{"formula": "Ca4PBr5", "sg": "C2/m", "xc": "r2SCAN+rVV10", "net moment [μB/formula unit]": 0.00}
{"formula": "cubic Y₄PdGa₁₂", "sg": "Im-3m", "xc": "DFT (r2SCAN)", "total magnetic moment per formula unit [μB]": 0.00}
{"formula": "trigonal MnPt₂Ni₉", "sg": "P-3m1", "xc": "PBEsol+SOC", "remark": "another spin order may be lower", "magnetic moment per formula unit [μB]": 9.43}
{"formula": "Mg30NiMnO32", "sg": "P4/mmm", "xc": "r2SCAN+U", "magnetic moment [μB/formula unit]": 3.00}
{"formula": "tetragonal NiPt₂Co", "sg": "P4/mmm", "xc": "DFT (r2SCAN)", "net moment per formula unit [μB]": 3.82}
{"formula": "CoNi2Si2", "sg": "I4/mmm", "xc": "DFT (LDA)", "remark": "another spin order may be lower", "total magnetic moment [μB/formula unit]": 0.78}
{"formula": "rhombohedral MnCl₃", "sg": "R-3", "xc": "DFT (LDA)", "total magnetic moment per formula unit [Bohr magnetons]": 4.0}
{"formula": "orthorhombic LaZn₂", "sg": "Imma", "xc": "DFT (r2SCAN)", "magnetic moment [μB/formula unit]": 0.00}
{"formula": "rhombohedral PbSb₂Te", "sg": "R3m", "xc": "r2SCAN+rVV10", "magnetic moment [μB/formula unit]": 0.00}
{"formula": "ScAgCrO4", "sg": "Imma", "xc": "DFT (r2SCAN)", "remark": "another spin order may be lower", "magnetic moment per formula unit [μB]": 2.00}
{"formula": "RbCuSe", "sg": "Pnma", "xc": "DFT (PBEsol)", "magnetic moment [μB per formula unit]": 0.00}
{"formula": "tetragonal NaAlTe₂", "sg": "I4/mcm", "xc": "DFT (r2SCAN)", "total spin moment per formula unit [μB]": 0.00}
{"formula": "monoclinic CePd₂Al₃In₅", "sg": "Cm", "xc": "MGGAC", "remark": "another spin order may be lower", "total spin moment [μB/formula unit]": 1.08}
{"formula": "rhombohedral EuAl₂O(BO₃)₂", "sg": "R32", "xc": "DFT (r2SCAN)", "remark": "the magnetic order is undecided", "magnetic moment [μB/formula unit]": 7.00}
{"formula": "monoclinic Ba₂Pb(BO₃)₂", "sg": "C2/m", "xc": "DFT (r2SCAN)", "total magnetic moment per formula unit [μB]": 0.00}
{"formula": "rhombohedral Sr₂BiI", "sg": "R-3m", "xc": "r2SCAN+rVV10", "net moment per formula unit [μB]": 0.00}
{"formula": "orthorhombic Ni₂Fe₃Co₂", "sg": "Imm2", "xc": "DFT (PBEsol)", "remark": "another spin order may be lower", "total magnetic moment [μB per formula unit]": 12.14}
{"formula": "tetragonal ZrSb₂", "sg": "I4/mcm", "xc": "DFT (r2SCAN)", "total magnetic moment [μB per formula unit]": 0.00}
{"formula": "cubic Li₄AgCu₃F₁₂", "sg": "Im-3", "xc": "DFT (r2SCAN)", "net magnetic moment [μB per formula unit]": 2.0}
{"formula": "orthorhombic Hf₃Al₂Ge₂", "sg": "Immm", "xc": "DFT (PBEsol)", "net moment per formula unit [μB]": 0.00}
{"formula": "awaruite (Ni₃Fe)", "xc": "DFT (PBE)", "net magnetic moment [μB per formula unit]": 4.65}
{"formula": "LuNpN2", "sg": "P4/nmm", "xc": "DFT (r2SCAN)", "remark": "the magnetic order is undecided", "net magnetic moment [μB/formula unit]": 0.00}
{"formula": "tetragonal CsTi₂OTe₂", "sg": "P4/mmm", "xc": "r2SCAN+rVV10", "total spin moment [μB/formula unit]": 0.00}
{"formula": "orthorhombic KLaOs₄P₄", "sg": "Cmmm", "xc": "r2SCAN+rVV10", "magnetic moment [μB/formula unit]": 0.00}